We ran r2SCAN+rVV10 with HSE06 band edges on H vacancy in C4H5N9Zn (P21/c) (site 4e at 0.15 0.63 0.75) and found that its number of unpaired electrons (q = +1) is 0.00, its number of unpaired electrons (q = 0) is 1 and its number of unpaired electrons (q = -1) is 0.00.
We ran r2SCAN with HSE06 band edges on a native sulfur interstitial (Sᵢ) in CdBeS₂ (Pna2₁) and found that its number of unpaired electrons (q = +2) is 0.00, its number of unpaired electrons (q = +1) is 1, its number of unpaired electrons (q = 0) is 0.00 and its number of unpaired electrons (q = -2) is 0.00.
When an yttrium-site vacancy (V_Y) in YScO₂(O₂) (Cm) is calculated with r2SCAN with HSE06 band edges, the number of unpaired electrons (q = +2) is 3.
We ran r2SCAN with HSE06 band edges on magnesium replacing yttrium (Mg_Y) in tetragonal YOF (P4/nmm) (remark: further charges may be stable) and found that its number of unpaired electrons (q = 0) is 1 and its number of unpaired electrons (q = -1) is 0.00.
When a copper-on-gallium antisite defect (Cu_Ga) in chalcopyrite CuGaS₂ is calculated with r2SCAN with HSE06 band edges, the number of unpaired electrons (q = 0) is 2, the number of unpaired electrons (q = -1) is 1 and the number of unpaired electrons (q = -2) is 0.00.
When a germanium-site vacancy (V_Ge) in ordered CdGe₀.₅Si₀.₅P₂ (I-4) is calculated with r2SCAN with HSE06 band edges, the number of unpaired electrons (q = -4) is 0.00.
We ran r2SCAN with HSE06 band edges on aluminum replacing zirconium (Al_Zr) in Pb₃ZrTi₂O₉ (Cm) (remark: further charges may be stable) and found that its number of unpaired electrons (q = +1) is 0.00, its number of unpaired electrons (q = 0) is 1 and its number of unpaired electrons (q = -1) is 0.00.
When interstitial Ge in CdGeN2 (I-42d) is calculated with r2SCAN with HSE06 band edges (remark: further charges may be stable), the number of unpaired electrons (q = +4) is 0.00, the number of unpaired electrons (q = +3) is 1 and the number of unpaired electrons (q = +2) is 0.00.